* Tl3Mg2PaTe6 (space group C2/m): r2SCAN+rVV10 shortest Mg–Te distance 3.00 Å, shortest Pa–Te distance 3.00 Å, shortest Tl–Te distance 3.41 Å